According to r2SCAN, LaPtGa6 (P4/mmm) has an E above hull of 0.0 meV per atom, a cohesive energy (E_coh) of 3.98 eV atom⁻¹, a total density of states (TDOS) at EF of 0.30 per eV per atom, a bare linear specific-heat coefficient γb of 5.60 mJ/(mol K²), a calculated density of 8.21 g/cm3 and a spin-orbit-corrected formation energy per atom of -0.643 eV atom⁻¹.

According to r²SCAN+rVV10, Ag2CdSnTe2Se2 (Fmm2) has an entropy of lattice vibrations at 50 K of 88.8 J/(mol K), an entropy of lattice vibrations at 100 K of 179.2 J/(mol K), an entropy of lattice vibrations at 200 K of 300.0 J/(mol K), an entropy of lattice vibrations at 298 K of 376.0 J/(mol K), an entropy of lattice vibrations at 600 K of 513.6 J/(mol K) and an entropy of lattice vibrations at 1000 K of 615.2 J/(mol K).